DFT results

According to r²SCAN+U, Cu₃Ti₄O₁₂ (space group Immm) has a cell volume (38 atoms) of 394.1 Å³ and a volume per atom of 10.37 Å³. According to r²SCAN, LiMnVO₄ (space group Cmcm) has a cell volume of 312.2 Å³ and a number of formula units Z of 4. At the r²SCANh level, LuHfTaO₆ (space group Cm) shows a cell volume (18 atoms) of 207.5 Å³. According to PBEsol, CaAu₂GeS₂Se₂ (space group C2) has a cell volume (16 atoms) of 386.1 Å³. At the r²SCAN+rVV10 level, NaIn2UBr8 (space group P2/m) shows a cell volume of 399.0 Å³ and a number of atoms in the cell of 12. At the r²SCAN level, Fe₂CoRu₅Ga₈ (space group I4/mmm) (remark: doubtful) shows a cell volume (32 atoms) of 420.6 Å³ and a volume per atom of 13.14 Å³. At the PBE+D3(BJ) level, NbWMo₂S₈ (space group P-6m2) shows a cell volume (12 atoms) of 211.7 Å³. At the rev-vdW-DF2 level, 2H-MoSe2 (space group P63/mmc) shows a cell volume of 123.1 Å³ and a number of formula units Z of 2. At the PET-MAD-S 1.6 (machine-learned potential) level, Be3Zn3SeTe5 (space group P3m1) shows a cell volume of 296.1 Å³, a number of formula units Z of 1 and a volume per atom of 24.67 Å³. At the r²SCAN level, LuScIn₂N₄ (space group R-3m) shows a cell volume (hexagonal axes) of 301.7 Å³, a number of atoms in the cell of 24 and a volume per atom of 12.57 Å³. According to r²SCAN, ThReB4 (space group Cmmm) has a cell volume (24 atoms) of 267.6 Å³. According to r²SCAN, K₂MgCrF₆ (space group P4/mmm) has a cell volume (Z = 1) of 135.6 Å³ and a volume per atom of 13.56 Å³. According to r²SCAN, Hf2TiWC4 (space group P2/m) has a cell volume (Z = 1) of 90.00 Å³. At the r²SCAN+D3(BJ)-ATM level, TiIr₂ (space group Cmmm) shows a cell volume (12 atoms) of 173.2 Å³. At the r²SCAN level, Pt₃AgCu₄ (space group Pmm2) shows a cell volume of 110.1 Å³ and a number of formula units Z of 1. At the PBE+D3 level, PbGeO₃ (space group R32) shows a cell volume (hexagonal axes) of 408.0 Å³ and a number of formula units Z of 6.